Calculated properties

crystal & space group & method & result & experimental value \\
\hline
monoclinic Ba$_{2}$N$_{2}$At & C2/c, No. 15 & r2SCAN+rVV10 & convex hull distance ΔE$_{hull}$ 0.0 meV per atom; electronic DOS g(E$_{F}$) 0.33 per eV per atom; unenhanced Sommerfeld coefficient γ 3.90 mJ/(mol K²); ρ$_{calc}$ 6.17 g/cm^3; formation energy with SOC -1.114 eV/atom & - \\
MgHfZr2N & P4/mmm & r2SCAN meta-GGA & convex hull distance ΔE$_{hull}$ 65 meV per atom; atomisation energy per atom 5.62 eV/atom; electronic DOS g(E$_{F}$) 0.54 per eV per atom; unenhanced Sommerfeld coefficient γ 6.40 mJ/(mol K²); ρ$_{calc}$ 7.28 g/cm^3; formation energy with SOC -0.774 eV/atom & - \\
tetragonal K$_{2}$CuF$_{4}$ & I4/mmm, No. 139 & r2SCAN meta-GGA & convex hull distance ΔE$_{hull}$ 16 meV per atom; atomisation energy per atom 3.85 eV/atom; electronic DOS g(E$_{F}$) 0.12 per eV per atom; unenhanced Sommerfeld coefficient γ 2.03 mJ/(mol K²); ρ$_{calc}$ 3.39 g/cm^3 & density = 3.29 g/cm³ \\
tetragonal Y$_{5}$Ga$_{2}$Ge & I4/mcm, No. 140 & r2SCAN meta-GGA & convex hull distance ΔE$_{hull}$ 38 meV per atom; atomisation energy per atom 4.45 eV/atom; electronic DOS g(E$_{F}$) 0.80 per eV per atom; unenhanced Sommerfeld coefficient γ 15.12 mJ/(mol K²); ρ$_{calc}$ 5.37 g/cm^3 & - \\
triclinic Ba$_{4}$Al$_{3}$TiO$_{4}$(PO$_{4}$)$_{4}$F$_{4}$ & P$\bar{1}$, No. 2 & r2SCAN meta-GGA & convex hull distance ΔE$_{hull}$ 78 meV per atom; atomisation energy per atom 5.73 eV/atom; electronic DOS g(E$_{F}$) 0.07 per eV per atom; unenhanced Sommerfeld coefficient γ 6.1 mJ/(mol K²); ρ$_{calc}$ 4.41 g/cm^3 & - \\
monoclinic Y$_{2}$CuSi & P2$_{1}$/m, No. 11 & r2SCAN meta-GGA & convex hull distance ΔE$_{hull}$ 17 meV per atom; atomisation energy per atom 4.79 eV/atom; electronic DOS g(E$_{F}$) 0.51 per eV per atom; unenhanced Sommerfeld coefficient γ 4.80 mJ/(mol K²); ρ$_{calc}$ 5.08 g/cm^3 & - \\
orthorhombic CaLaNiAu & Amm2, No. 38 & r2SCAN meta-GGA & convex hull distance ΔE$_{hull}$ 58 meV per atom; atomisation energy per atom 4.04 eV/atom; electronic DOS g(E$_{F}$) 0.75 per eV per atom; unenhanced Sommerfeld coefficient γ 7.08 mJ/(mol K²); ρ$_{calc}$ 7.43 g/cm^3; formation energy with SOC -0.533 eV/atom & - \\
monoclinic NbNi$_{6}$Zn$_{5}$ & P2/m, No. 10 & r2SCAN meta-GGA & convex hull distance ΔE$_{hull}$ 32 meV per atom; atomisation energy per atom 3.70 eV/atom; electronic DOS g(E$_{F}$) 0.44 per eV per atom; unenhanced Sommerfeld coefficient γ 12.6 mJ/(mol K²); ρ$_{calc}$ 8.85 g/cm^3 & - \\